{"compound": "Sc4Ti2Ge3N3", "space_group": "C2/c", "method": "DFT-r2SCAN", "nearest-neighbour Ti–N distance [angstrom]": 2.10, "nearest-neighbour Sc–N distance [angstrom]": 2.22, "Ge–Ge nearest-neighbor distance [angstrom]": 2.70}
{"compound": "monoclinic NNbTi₄", "space_group": "C2/c", "method": "DFT-r2SCAN", "nearest-neighbour Ti–N distance [angstrom]": 2.01, "nearest-neighbour Ti–Nb distance [angstrom]": 2.73}
{"compound": "tetragonal Ba₂Cu₂O₁₁Tb₂Ti₂", "space_group": "P4/mmm", "method": "DFT-r2SCAN", "nearest-neighbour Ti–O distance [angstrom]": 1.86, "nearest-neighbour Cu–O distance [angstrom]": 1.94, "nearest-neighbour Tb–O distance [angstrom]": 2.41, "nearest-neighbour Ba–O distance [angstrom]": 2.77}
{"compound": "tetragonal AgGeInSe₄", "space_group": "I-4", "method": "r2SCAN+rVV10", "nearest-neighbour Ge–Se distance [angstrom]": 2.37, "nearest-neighbour In–Se distance [angstrom]": 2.60, "nearest-neighbour Ag–Se distance [angstrom]": 2.63}
{"compound": "cubic ScY₇", "space_group": "Fm-3m", "method": "DFT-r2SCAN", "nearest-neighbour Y–Sc distance [angstrom]": 3.59, "Y–Y nearest-neighbor distance [angstrom]": 3.59}
{"compound": "monoclinic AuO₈P₂Sb", "space_group": "C2/m", "method": "DFT-r2SCAN", "nearest-neighbour P–O distance [angstrom]": 1.48, "nearest-neighbour Sb–O distance [angstrom]": 1.95, "nearest-neighbour Au–O distance [angstrom]": 2.01}
{"compound": "rhombohedral MnNa₄Sc₃Te₈", "space_group": "R-3m", "method": "r2SCAN+rVV10", "nearest-neighbour Mn–Te distance [angstrom]": 2.88, "nearest-neighbour Sc–Te distance [angstrom]": 2.92, "nearest-neighbour Na–Te distance [angstrom]": 3.16}
{"compound": "orthorhombic In₂MgSc", "space_group": "Cmcm", "method": "DFT-r2SCAN", "nearest-neighbour Sc–In distance [angstrom]": 3.08, "nearest-neighbour Mg–In distance [angstrom]": 3.09}
{"compound": "tetragonal GaPt₆Sn", "space_group": "P4/mmm", "method": "DFT-r2SCAN", "nearest-neighbour Pt–Ga distance [angstrom]": 2.76, "Pt–Pt nearest-neighbor distance [angstrom]": 2.76, "nearest-neighbour Pt–Sn distance [angstrom]": 2.81}
{"compound": "orthorhombic AuBeCsS₂", "space_group": "Cmme", "method": "r2SCAN+rVV10", "nearest-neighbour Be–S distance [angstrom]": 2.15, "nearest-neighbour Au–S distance [angstrom]": 2.35, "nearest-neighbour Cs–S distance [angstrom]": 3.53}
{"compound": "Rh2GaSn", "space_group": "P4/mmm", "method": "DFT-r2SCAN", "nearest-neighbour Rh–Ga distance [angstrom]": 2.62, "nearest-neighbour Rh–Sn distance [angstrom]": 2.82}
{"compound": "CoCu", "space_group": "P-3m1", "method": "DFT-r2SCAN", "Co–Co nearest-neighbor distance [angstrom]": 2.46, "Cu–Cu nearest-neighbor distance [angstrom]": 2.49}
{"compound": "orthorhombic ytterbium thioaluminate (YbAl₂S₄)", "space_group": "Cccm", "method": "DFT-r2SCAN", "nearest-neighbour Al–S distance [angstrom]": 2.24, "nearest-neighbour Yb–S distance [angstrom]": 2.99}
{"compound": "trigonal Cu₂O₉RhSr₃", "space_group": "P-3m1", "method": "DFT-r2SCAN", "nearest-neighbour Cu–O distance [angstrom]": 1.90, "nearest-neighbour Rh–O distance [angstrom]": 1.92, "nearest-neighbour Sr–O distance [angstrom]": 2.70}
{"compound": "tetragonal CaMg₂Si₂", "space_group": "I4/mmm", "method": "DFT-r2SCAN", "Si–Si nearest-neighbor distance [angstrom]": 2.39, "nearest-neighbour Mg–Si distance [angstrom]": 2.71, "nearest-neighbour Ca–Si distance [angstrom]": 3.32}
{"compound": "tetragonal BaCl₁₀Eu₂Sr₂", "space_group": "I4/mmm", "method": "r2SCAN+rVV10", "nearest-neighbour Eu–Cl distance [angstrom]": 3.00, "nearest-neighbour Sr–Cl distance [angstrom]": 3.02, "nearest-neighbour Ba–Cl distance [angstrom]": 3.11}
{"compound": "orthorhombic AgSc₂", "space_group": "Pnma", "method": "DFT-r2SCAN", "nearest-neighbour Sc–Ag distance [angstrom]": 2.73}
{"compound": "Sc6GaBi2", "space_group": "P-62m", "method": "DFT-r2SCAN", "nearest-neighbour Sc–Ga distance [angstrom]": 2.77, "nearest-neighbour Sc–Bi distance [angstrom]": 3.00}
{"compound": "triclinic C₁₅H₁₀Cl₂N₄O₂", "space_group": "P-1", "method": "r2SCAN+rVV10", "nearest-neighbour C–H distance [angstrom]": 1.08, "nearest-neighbour C–N distance [angstrom]": 1.32, "nearest-neighbour C–O distance [angstrom]": 1.35, "C–C nearest-neighbor distance [angstrom]": 1.38, "nearest-neighbour C–Cl distance [angstrom]": 1.74}
{"compound": "Cu3ZnCr4O12", "space_group": "Im-3", "method": "r2SCAN+U", "nearest-neighbour Cu–O distance [angstrom]": 1.87, "nearest-neighbour Cr–O distance [angstrom]": 1.93, "nearest-neighbour Zn–O distance [angstrom]": 2.54}
{"compound": "orthorhombic InLa₄N", "space_group": "Cmcm", "method": "DFT-r2SCAN", "nearest-neighbour La–N distance [angstrom]": 2.46, "nearest-neighbour La–In distance [angstrom]": 3.50}
{"compound": "monoclinic V₃W₂", "space_group": "C2/m", "method": "DFT-r2SCAN", "nearest-neighbour V–W distance [angstrom]": 2.60}
{"compound": "triclinic C₁₂H₁₈N₂Zn", "space_group": "P-1", "method": "r2SCAN+rVV10", "nearest-neighbour H–C distance [angstrom]": 1.08, "nearest-neighbour N–C distance [angstrom]": 1.30, "C–C nearest-neighbor distance [angstrom]": 1.39, "nearest-neighbour Zn–C distance [angstrom]": 1.98}
{"compound": "trigonal CrCsF₆Mg", "space_group": "P312", "method": "r2SCAN+U", "nearest-neighbour Cr–F distance [angstrom]": 1.92, "nearest-neighbour Mg–F distance [angstrom]": 2.00, "nearest-neighbour Cs–F distance [angstrom]": 2.97}
{"compound": "orthorhombic Bi₄Ca₃In₂", "space_group": "Pnnm", "method": "r2SCAN+rVV10", "nearest-neighbour In–Bi distance [angstrom]": 2.92, "nearest-neighbour Ca–Bi distance [angstrom]": 3.17}
{"compound": "monoclinic IrLaSr", "space_group": "P2₁/m", "method": "DFT-r2SCAN", "nearest-neighbour La–Ir distance [angstrom]": 2.90, "nearest-neighbour Sr–Ir distance [angstrom]": 3.04}
{"compound": "monoclinic Cu₂Sb₂Sr", "space_group": "C2/m", "method": "DFT-r2SCAN", "Cu–Cu nearest-neighbor distance [angstrom]": 2.50, "nearest-neighbour Cu–Sb distance [angstrom]": 2.64, "nearest-neighbour Sr–Sb distance [angstrom]": 3.34}
{"compound": "monoclinic Al₁₁RhY", "space_group": "C2/m", "method": "DFT-r2SCAN", "Al–Al nearest-neighbor distance [angstrom]": 2.58, "nearest-neighbour Rh–Al distance [angstrom]": 2.58, "nearest-neighbour Y–Al distance [angstrom]": 3.25}
{"compound": "cubic V₃W₅", "space_group": "Im-3m", "method": "DFT-r2SCAN", "nearest-neighbour V–W distance [angstrom]": 2.68, "W–W nearest-neighbor distance [angstrom]": 2.68}
{"compound": "BaZrAs2", "space_group": "R-3m", "method": "r2SCAN+rVV10", "nearest-neighbour Zr–As distance [angstrom]": 2.78, "nearest-neighbour Ba–As distance [angstrom]": 3.23}
{"compound": "orthorhombic IrY₃", "space_group": "Pnma", "method": "DFT-r2SCAN", "nearest-neighbour Y–Ir distance [angstrom]": 2.74}
{"compound": "monoclinic IrLaO₆Sr₂", "space_group": "P2₁/c", "method": "DFT-r2SCAN", "nearest-neighbour Ir–O distance [angstrom]": 1.97, "nearest-neighbour La–O distance [angstrom]": 2.36, "nearest-neighbour Sr–O distance [angstrom]": 2.54}